DFT results

Within r2SCAN, GaCuMn2 (space group P4/mmm) (remark: doubtful) is found to have a volume of the conventional unit cell of 55.95 Å³ and a number of formula units Z of 1. Within MACE-MPA-0 (machine-learned potential), AlCo2Hf (space group I4/mmm) is found to have a volume of the conventional unit cell of 108.3 Å³ and a number of atoms in the cell of 8. Within r2SCAN, antimony trioxide (space group Pnma) is found to have a volume of the conventional unit cell (20 atoms) of 369.2 Å³ and a volume per atom of 18.46 Å³. Within r2SCAN, Hf3Ge2 (space group P4/mbm) is found to have a volume of the conventional unit cell (10 atoms) of 187.5 Å³ and a volume per atom of 18.75 Å³. Within Stillinger-Weber (force field), Cd4STe3 (space group Pmm2) is found to have a volume of the conventional unit cell of 251.6 Å³ and a number of formula units Z of 1. Within r2SCAN, Cd2SnO4 (space group Pbam) is found to have a volume of the conventional unit cell (14 atoms) of 177.6 Å³ and a volume per atom of 12.68 Å³. L12 IrMn3 was studied in RPBE, where its volume of the conventional unit cell (Z = 1) equals 51.92 Å³. SiH8 (space group I-4m2) was studied in rev-vdW-DF2, where its volume of the conventional unit cell (18 atoms) equals 215.5 Å³. ZnPtSr2Ge2 (space group P-6m2) was studied in PBEsol, where its volume of the conventional unit cell equals 142.9 Å³, its number of formula units Z equals 1 and its volume per atom equals 23.82 Å³. Within PBEsol, KBaBiWO6 (space group F-43m) is found to have a volume of the conventional unit cell of 609.2 Å³ and a number of formula units Z of 4. bismuth scandate (space group R-3c) was studied in MACE-MPA-0 (machine-learned potential), where its volume of the conventional unit cell (hexagonal axes, Z = 6) equals 406.4 Å³ and its volume per atom equals 13.55 Å³. Within r2SCAN, CdCa2O3 (space group P-3m1) is found to have a volume of the conventional unit cell (Z = 1) of 81.65 Å³. Within r2SCAN, CaSr2BaTe4 (space group P2/m) is found to have a volume of the conventional unit cell of 304.4 Å³ and a number of formula units Z of 1. VW (space group Fd-3m) was studied in r2SCAN, where its volume of the conventional unit cell (16 atoms) equals 233.1 Å³. Within rMS-RPBEl, Tl3Pd2 (space group P-3m1) is found to have a volume of the conventional unit cell (Z = 1) of 110.7 Å³ and a volume per atom of 22.14 Å³. Within r2SCAN, NpH3 (space group P63/mmc) is found to have a volume of the conventional unit cell (8 atoms) of 82.48 Å³ and a volume per atom of 10.31 Å³. Within r2SCAN, Al6Ga12V (space group R-3) is found to have a volume of the conventional unit cell (hexagonal axes) of 998.1 Å³ and a number of formula units Z of 3. GeSnO2 (space group P4mm) was studied in vdW-DF2, where its volume of the conventional unit cell equals 78.61 Å³ and its number of formula units Z equals 1. Hf4Ta2NbC7 (space group C2/m) was studied in PBEsol, where its volume of the conventional unit cell equals 325.2 Å³, its number of formula units Z equals 2 and its volume per atom equals 11.62 Å³. SnCdZr4C2 (space group P-6m2) was studied in SevenNet-l3i5 (machine-learned potential), where its volume of the conventional unit cell (8 atoms) equals 148.4 Å³. Within r2SCAN+rVV10, MnMg2N2 (space group Ibam) is found to have a volume of the conventional unit cell (20 atoms) of 243.4 Å³. Within HSE06, Cu6Mg2C (space group Fm-3m) is found to have a volume of the conventional unit cell of 457.8 Å³, a number of formula units Z of 4 and a volume per atom of 12.72 Å³. hexagonal tungsten carbide (space group P-6m2) was studied in PBEsol, where its volume of the conventional unit cell equals 20.64 Å³, its number of formula units Z equals 1 and its volume per atom equals 10.32 Å³. Sc2BaSi2O8 (space group P-3c1) was studied in rigid-ion Morse (force field) (remark: doubtful: it relaxed to a cell whose proportions differ from the given one's by over 8%), where its volume of the conventional unit cell equals 441.2 Å³ and its number of formula units Z equals 2.